Calculated properties

Compound; Symmetry; Method; Cell volume (Z = 2) [Å³]
tetragonal Ba2CuTeO6; I4/m; PBE; 284.2